Calculated properties

* Ca6ZrSe8 [Fm-3m, cubic]: r2SCAN+rVV10 vibrational entropy (50 K) 50 J/(mol K), vibrational entropy (100 K) 176 J/(mol K), vibrational entropy (200 K) 384 J/(mol K), vibrational entropy (298 K) 522 J/(mol K), vibrational entropy (600 K) 777 J/(mol K), vibrational entropy (1000 K) 966 J/(mol K)
* Ni2GaSbO6 [R3, rhombohedral]: r2SCAN+U vibrational entropy (50 K) 6 J/(mol K), vibrational entropy (100 K) 31 J/(mol K), vibrational entropy (200 K) 102 J/(mol K), vibrational entropy (298 K) 168 J/(mol K), vibrational entropy (600 K) 316 J/(mol K), vibrational entropy (1000 K) 438 J/(mol K)
* SrCdAsH [P63mc, hexagonal]: r2SCAN vibrational entropy (50 K) 18.0 J/(mol K), vibrational entropy (100 K) 50.4 J/(mol K), vibrational entropy (200 K) 96.4 J/(mol K), vibrational entropy (298 K) 127.2 J/(mol K), vibrational entropy (600 K) 188.0 J/(mol K), vibrational entropy (1000 K) 236.4 J/(mol K)
* BiPt3O8 [P63mc, hexagonal]: r2SCAN vibrational entropy (50 K) 24 J/(mol K), vibrational entropy (100 K) 65 J/(mol K), vibrational entropy (200 K) 150 J/(mol K), vibrational entropy (298 K) 229 J/(mol K), vibrational entropy (600 K) 406 J/(mol K), vibrational entropy (1000 K) 551 J/(mol K)
* La2SiO4Se [Pbcm, orthorhombic]: r2SCAN vibrational entropy (50 K) 19.2 J/(mol K), vibrational entropy (100 K) 60.0 J/(mol K), vibrational entropy (200 K) 132.0 J/(mol K), vibrational entropy (298 K) 188.0 J/(mol K), vibrational entropy (600 K) 307.2 J/(mol K), vibrational entropy (1000 K) 404.0 J/(mol K)
* Mg2RuO4 [P4122, tetragonal]: r2SCAN vibrational entropy (50 K) 3.5 J/(mol K), vibrational entropy (100 K) 16.8 J/(mol K), vibrational entropy (200 K) 60.9 J/(mol K), vibrational entropy (298 K) 105.7 J/(mol K), vibrational entropy (600 K) 208.6 J/(mol K), vibrational entropy (1000 K) 293.3 J/(mol K)
* CoP2O6 [C2/c, monoclinic]: r2SCAN+U vibrational entropy (50 K) 9.0 J/(mol K), vibrational entropy (100 K) 35.1 J/(mol K), vibrational entropy (200 K) 91.8 J/(mol K), vibrational entropy (298 K) 142.2 J/(mol K), vibrational entropy (600 K) 260.1 J/(mol K), vibrational entropy (1000 K) 362.7 J/(mol K)
* alpha-VO(TeO3): r2SCAN+U vibrational entropy (50 K) 7.2 J/(mol K), vibrational entropy (100 K) 27.6 J/(mol K), vibrational entropy (200 K) 73.2 J/(mol K), vibrational entropy (298 K) 112.8 J/(mol K), vibrational entropy (600 K) 201.6 J/(mol K), vibrational entropy (1000 K) 273.6 J/(mol K)
* Sr3WO6 [R-3]: r2SCAN vibrational entropy (50 K) 18 J/(mol K), vibrational entropy (100 K) 63 J/(mol K), vibrational entropy (200 K) 155 J/(mol K), vibrational entropy (298 K) 229 J/(mol K), vibrational entropy (600 K) 383 J/(mol K), vibrational entropy (1000 K) 506 J/(mol K)
* MgNiGe2O6 [C2/c, monoclinic]: r2SCAN+U vibrational entropy (50 K) 8 J/(mol K), vibrational entropy (100 K) 38 J/(mol K), vibrational entropy (200 K) 110 J/(mol K), vibrational entropy (298 K) 175 J/(mol K), vibrational entropy (600 K) 320 J/(mol K), vibrational entropy (1000 K) 439 J/(mol K)
* PrIr2B2 [Fddd, orthorhombic]: r2SCAN vibrational entropy (50 K) 15.5 J/(mol K), vibrational entropy (100 K) 47.5 J/(mol K), vibrational entropy (200 K) 99.0 J/(mol K), vibrational entropy (298 K) 137.5 J/(mol K), vibrational entropy (600 K) 215.0 J/(mol K), vibrational entropy (1000 K) 276.5 J/(mol K)
* monazite LaPO4: r2SCAN vibrational entropy (50 K) 7.2 J/(mol K), vibrational entropy (100 K) 29.4 J/(mol K), vibrational entropy (200 K) 73.2 J/(mol K), vibrational entropy (298 K) 109.8 J/(mol K), vibrational entropy (600 K) 192.0 J/(mol K), vibrational entropy (1000 K) 261.6 J/(mol K) [experiment: standard entropy = 108.7 J/(mol K) (monazite, 298 K)]